First-principles data

We ran r2SCAN+rVV10 on Rb2Ag2CaBr6 [No. 12] and found that its principal component of the electric field gradient at the rubidium site is -1.09 ×10²¹ V/m², its quadrupole asymmetry parameter for rubidium is 0.24, its abs(C_Q) for Rb is 3.51 MHz, its highest nuclear quadrupole resonance frequency of rubidium is 1.77 MHz, its principal component of the electric field gradient at the silver site is 12.4 ×10²¹ V/m² and its quadrupole asymmetry parameter for silver is 0.51. When Ga2Te3 [No. 9] is calculated with HSE06 + SOC, the intrinsic conductivity per unit relaxation time (σ/τ) along the best-conducting principal axis at T = 600 K is 0.00010 ×10¹⁸ per Ω m s, the intrinsic conductivity per unit relaxation time (σ/τ) along the best-conducting principal axis at T = 900 K is 0.0084 ×10¹⁸ per Ω m s, the electrical conductivity divided by relaxation time (undoped, second-best conducting axis, 600 K) is 5.7e-05 ×10¹⁸ per Ω m s, the electrical conductivity divided by relaxation time (undoped, second-best conducting axis, 900 K) is 0.0051 ×10¹⁸ per Ω m s, the lowest principal conductivity over scattering time at 600 K without doping is 3.8e-05 ×10¹⁸ per Ω m s and the lowest principal conductivity over scattering time at 900 K without doping is 0.0035 ×10¹⁸ per Ω m s. When the (121) surface of Sr3MgGe2 [Ibam] (ending in Sr over Sr, from the bulk band edges) is calculated with HSE06, the surface electron affinity (EA) is 1.5 eV. When ordered Cd0.2Hg0.8S0.2Se0.2Te0.6 [No. 8] is calculated with PBEsol, the lowest zone-center optical phonon frequency (negative if imaginary) is 18.48 cm⁻¹. We ran r2SCAN+rVV10 on La4Bi2SbSe [No. 10] and found that its La 5d projected DOS at the Fermi level (states/eV per La atom) is 0.45, its La 4f projected DOS at the Fermi level (states/eV per La atom) is 0.074, its Bi 6s projected DOS at the Fermi level (states/eV per Bi atom) is 0.001, its Bi 6p projected DOS at the Fermi level (states/eV per Bi atom) is 0.079, its Sb 5s projected DOS at the Fermi level (states/eV per Sb atom) is 0.002 and its Sb 5p projected DOS at the Fermi level (states/eV per Sb atom) is 0.071. When BaMnF4 [No. 140] is calculated with r2SCAN+U, the calculated smallest direct gap is 3.62 eV. We ran r2SCAN on La2Fe3B5 [No. 5] and found that its avg. Bader charge (La) is 1.42 e, its avg. Bader charge (Fe) is 0.15 e and its avg. Bader charge (B) is -0.66 e. When SrZn5 [No. 191] is calculated with r2SCAN, the ΔH_f is -0.2 eV per atom. When the cubic DyH2(111)/orthorhombic BaPdS2(110) interface is calculated with r2SCAN+rVV10 (remark: this method failed a lab check: work of separation), the work of separation is 1.63 J/m². We ran HSE06 + SOC on ordered Mg0.2Hg0.4Cd0.4Se [No. 119] and found that its σ_a/τ (undoped, 600 K) is 0.00089 ×10¹⁸ per Ω m s, its σ_a/τ (undoped, 900 K) is 0.027 ×10¹⁸ per Ω m s, its intrinsic electrical conductivity in the c direction divided by the relaxation time at 600 K is 0.00069 ×10¹⁸ per Ω m s and its intrinsic electrical conductivity in the c direction divided by the relaxation time at 900 K is 0.020 ×10¹⁸ per Ω m s. We ran SevenNet-0 (machine-learned potential) on Nb4CuGaC2 [P-6m2] and found that its bulk modulus is 149 GPa. When PbLu2S4 [No. 227] is calculated with r2SCAN+rVV10, the calculated band gap E_g is 2.2 eV. When zircon-type TmVO4 is calculated with r2SCAN, the average on-site IFC (Tm) is 216 N/m, the average on-site IFC (V) is 826 N/m and the average on-site IFC (O) is 254 N/m. We ran HSE06 on C9H11ClCuN6 [No. 31] and found that its calculated smallest direct gap is 3.86 eV. When NiAs-type PtSn [P63/mmc] is calculated with revPBE, the ΔH_f is -0.6 eV per atom. When it is measured, the formation enthalpy is -117 kJ/mol (NiAs type, 298 K). When the (2 1 3) surface of Ag2CuSbTe4 [No. 121] is calculated with r2SCAN+rVV10, the surface energy per unit area is 0.4 J/m².